Simulation summary

formula; symmetry; functional; result
C8H6Cl2Cu2N4; P21/c; r2SCAN+rVV10; "unit cell volume 497.6 Å³; number of atoms in the cell 44"
Al₂Ga₅N₅P₂; Cm; PBEsol; "unit cell volume (28 atoms) 371.9 Å³; volume per atom 13.28 Å³"
thortveitite-type indium disilicate; -; r2SCAN; "unit cell volume 263.7 Å³; number of formula units Z 2; volume per atom 11.99 Å³"
CoSi₃Ta₈; Cmme; r2SCAN; "unit cell volume 761.8 Å³; number of atoms in the cell 48"
P₃Sb₂Tl; P-6m2; r2SCAN+rVV10; "unit cell volume 166.3 Å³; number of formula units Z 1; volume per atom 27.71 Å³"
P₅Pd₃Ru; Cmc2₁; r2SCAN+rVV10; unit cell volume (Z = 4) 534.2 Å³
BaAl₂O₄ (barium aluminate); P2₁/m; r2SCAN; "unit cell volume 167.5 Å³; number of atoms in the cell 14"
BaPt₂Ra₃; P-3m1; r2SCAN; unit cell volume (Z = 2) 583.6 Å³
GeKRh; P4/nmm; optB88-vdW; unit cell volume (Z = 2) 142.6 Å³
TaW3; Fm-3m; r2SCAN; unit cell volume (16 atoms) 261.0 Å³
As₄IrLa₂Ni₃; P-4m2; r2SCAN; "unit cell volume (10 atoms) 174.9 Å³; volume per atom 17.49 Å³"
InLuO₃; P6₃cm; r2SCAN; "unit cell volume 405.9 Å³; number of atoms in the cell 30"
K₂O₃Sn₂; I2₁3; r2SCAN; "unit cell volume 584.9 Å³; number of atoms in the cell 28"
Nb₂O₉Pb₃Zr; Cmmm; r2SCAN; "unit cell volume 411.2 Å³; number of formula units Z 2"
CO₄Si; P2₁; PBEsol; "unit cell volume 118.7 Å³; number of formula units Z 2"
O₈Si₃Zr; Cm; SevenNet-l3i5 (machine-learned potential); unit cell volume (Z = 2) 257.7 Å³